formula, symmetry, theory, result
tetragonal LaAgSb2, P4/nmm, PET-OMat-S (machine-learned potential), unit cell volume (Z = 2) 214.6 Å³; volume per atom 26.82 Å³
Nb2W2VC5, P3m1, DFT (PBEsol), unit cell volume (10 atoms) 104.5 Å³; volume per atom 10.45 Å³
CsRbSnI6, I-4m2, DFT (LDA), unit cell volume 725.1 Å³; number of atoms in the cell 18
tetragonal CsLiMn2P2, P4/nmm, r2SCAN+rVV10, unit cell volume (12 atoms) 254.0 Å³
tetragonal YTiAl2O6, I-42m, DFT (PBE), unit cell volume 197.0 Å³; number of formula units Z 2; volume per atom 9.851 Å³
monoclinic Pb6Se5, C2/m, DFT (r2SCAN), unit cell volume 672.6 Å³; number of atoms in the cell 22; volume per atom 30.57 Å³
trigonal Zr3CrAl2C2, P3m1, SevenNet-0 (machine-learned potential), unit cell volume 125.9 Å³; number of formula units Z 1
CaTe, P63/mmc, PET-OMat-S (machine-learned potential), unit cell volume 132.8 Å³; number of formula units Z 2
rhombohedral PtAu, R-3m, optB88-vdW, unit cell volume (hexagonal axes) 100.6 Å³; number of formula units Z 3; volume per atom 16.77 Å³
orthorhombic ReTiMo2Te8, Pmm2, rVV10, unit cell volume 321.6 Å³; number of formula units Z 1
rhombohedral GeCdZn4O6, R3, DFT (LDA), unit cell volume (hexagonal axes) 441.1 Å³; number of atoms in the cell 36
monoclinic LiSbS2, C2/c, DFT (r2SCAN), unit cell volume 729.3 Å³; number of formula units Z 8
tetragonal CaSiB2O6, I4/m, DFT (PBE), unit cell volume (40 atoms) 390.4 Å³
triclinic LiClO4·H2O, P1, r2SCAN+rVV10, unit cell volume (9 atoms) 86.40 Å³
CaMg2NSb, P4/mmm, DFT (LDA), unit cell volume 88.26 Å³; number of atoms in the cell 5; volume per atom 17.65 Å³
monoclinic Nb2TaMo, C2/m, PET-MAD-S 1.6 (machine-learned potential), unit cell volume 139.8 Å³; number of atoms in the cell 8; volume per atom 17.48 Å³